Calculated properties

Q: What does PBEsol, quasi-harmonic to first order, at constant pressure, with the electrons' part, if any give for B$_2$Ru$_2$Y [I4/mmm, #139]?
A: The heat capacity at constant pressure at 300 K by PBEsol is 103.5 J/(mol K).

Q: What does PBEsol, quasi-harmonic to first order, at constant pressure, with the electrons' part, if any give for TbLuW2C3 [Cm]?
A: The heat capacity at constant pressure at 300 K by PBEsol is 138.6 J/(mol K).

Q: What does PBEsol, quasi-harmonic to first order, at constant pressure, with the electrons' part, if any give for GaSn$_7$ [P$\bar{4}$3m, #215]?
A: The heat capacity at constant pressure at 300 K by PBEsol is 195.2 J/(mol K).

Q: What does PBEsol, quasi-harmonic to first order, at constant pressure, with the electrons' part, if any give for Sb$_3$ZnZr$_5$ [P6$_3$/mcm, #193]?
A: The heat capacity at constant pressure at 300 K by PBEsol is 219.6 J/(mol K).

Task: estimate the PBEsol, quasi-harmonic to first order, at constant pressure, with the electrons' part, if any result for HgPbTlY [Pmmm, #47].
Answer: heat capacity at constant pressure at 300 K by PBEsol 104.0 J/(mol K)

Q: What does PBEsol, quasi-harmonic to first order, at constant pressure, with the electrons' part, if any give for Al$_5$Ga$_2$Ge$_3$Sb$_6$ [Imm2, #44]?
A: The heat capacity at constant pressure at 300 K by PBEsol is 374 J/(mol K).

Task: estimate the PBEsol, quasi-harmonic to first order, at constant pressure, with the electrons' part, if any result for MoZn7 [Fm-3m].
Answer: heat capacity at constant pressure at 300 K by PBEsol 197.6 J/(mol K)

Q: What does PBEsol, quasi-harmonic to first order, at constant pressure, with the electrons' part, if any give for Cu3Ge4As7 [R3]?
A: The heat capacity at constant pressure at 300 K by PBEsol is 332 J/(mol K).

Q: What does PBEsol, quasi-harmonic to first order, at constant pressure, with the electrons' part, if any give for strontium metatantalate (SrTa2O6) [P$\bar{3}$1m, #162]?
A: The heat capacity at constant pressure at 300 K by PBEsol is 172.8 J/(mol K).

Q: What does PBEsol, quasi-harmonic to first order, at constant pressure, with the electrons' part, if any give for Ru4EuP12 [Im-3]?
A: The heat capacity at constant pressure at 300 K by PBEsol is 367 J/(mol K).

Task: estimate the PBEsol, quasi-harmonic to first order, at constant pressure result for HoLaZn$_2$ [Fm$\bar{3}$m, #225].
Answer: heat capacity at constant pressure at 300 K by PBEsol 102.4 J/(mol K)

Task: estimate the PBEsol, quasi-harmonic to first order, at constant pressure, with the electrons' part, if any result for N$_5$Ta$_4$ [I4/m, #87].
Answer: heat capacity at constant pressure at 300 K by PBEsol 170.1 J/(mol K)

Task: estimate the PBEsol, quasi-harmonic to first order, at constant pressure result for LiHo2In [Fm-3m].
Answer: heat capacity at constant pressure at 300 K by PBEsol 98.0 J/(mol K)

Q: What does PBEsol, quasi-harmonic to first order, at constant pressure, with the electrons' part, if any give for Co$_3$OsSb$_{12}$ [R$\bar{3}$, #148]?
A: The heat capacity at constant pressure at 300 K by PBEsol is 389 J/(mol K).

Task: estimate the PBEsol, quasi-harmonic to first order, at constant pressure result for SbScTe [P4/nmm, #129].
Answer: heat capacity at constant pressure at 300 K by PBEsol 74.7 J/(mol K)

Q: What does PBEsol, quasi-harmonic to first order, at constant pressure give for Cu$_2$GaTi [Fm$\bar{3}$m, #225]?
A: The heat capacity at constant pressure at 300 K by PBEsol is 97.2 J/(mol K).

Task: estimate the PBEsol, quasi-harmonic to first order, at constant pressure result for tetragonal lanthanum oxyfluoride (LaOF) [P4/nmm, #129].
Answer: heat capacity at constant pressure at 300 K by PBEsol 67.2 J/(mol K)

Task: estimate the PBEsol, quasi-harmonic to first order, at constant pressure, with the electrons' part, if any result for Bi$_3$Ti$_5$Zn [P6$_3$/mcm, #193].
Answer: heat capacity at constant pressure at 300 K by PBEsol 219.6 J/(mol K)

Q: What does PBEsol, quasi-harmonic to first order, at constant pressure, with the electrons' part, if any give for BaSeO4 [I41/a]?
A: The heat capacity at constant pressure at 300 K by PBEsol is 117.0 J/(mol K).

Task: estimate the PBEsol, quasi-harmonic to first order, at constant pressure result for sodium zinc antimonide (NaZnSb) [P4/nmm, #129].
Answer: heat capacity at constant pressure at 300 K by PBEsol 75.6 J/(mol K)

Q: What does PBEsol, quasi-harmonic to first order, at constant pressure give for InPmTe2 [R-3m]?
A: The heat capacity at constant pressure at 300 K by PBEsol is 101.2 J/(mol K).

Q: What does PBEsol, quasi-harmonic to first order, at constant pressure give for ordered Li$_2$MgGa$_{0.5}$Al$_{0.5}$ [P$\bar{4}$m2, #115]?
A: The heat capacity at constant pressure at 300 K by PBEsol is 93.2 J/(mol K).

Q: What does PBEsol, quasi-harmonic to first order, at constant pressure, with the electrons' part, if any give for B$_4$LaRu$_4$Y [F222, #22]?
A: The heat capacity at constant pressure at 300 K by PBEsol is 206 J/(mol K).

Task: estimate the PBEsol, quasi-harmonic to first order, at constant pressure, with the electrons' part, if any result for AlAuSc [P$\bar{6}$2c, #190].
Answer: heat capacity at constant pressure at 300 K by PBEsol 71.7 J/(mol K)